## Janus SnSSe (P3m1), +3% biaxial strain in the (0001) plane, other dimensions held
PBE+D3(BJ) results
remark: without LO-TO splitting
highest zone-center phonon: 286 cm-1

## trigonal VCrMo2N4 (P-3m1), superlattice period 2 + 2
LDA results
remark: doubtful: it includes the strain energy of another functional's geometry
formation energy: -1.01 eV/atom

## hexagonal LiPd(0001) (P-6m2)
PBE results
surface energy: 1.12 J/m2

## Dy2CoAs2 (P63/mmc)
r2SCAN results
remark: 4f moments left out
magnetic moment: 0.00 μB/atom

## ThCr2Si2-type LaPd2As2
LDA results
lattice constant a: 4.246 Å
lattice constant c: 10.29 Å
density: 8.981 g/cm³
mean distance to the nearest neighbour: 2.648 Å
shortest distance between two atoms: 2.491 Å

## CaIr4Ga4 (I4/mmm)
r2SCAN results
bulk modulus: 157 GPa

## trigonal TiVSiC (P-3m1)
r2SCAN results
formation energy: -0.72 eV/atom

## cubic YZn (Pm-3m), in the YCd lattice
PBEsol results
mean distance to the nearest neighbour: 3.194 Å
mean distance from the Zn site to its 8 nearest neighbours: 3.194 Å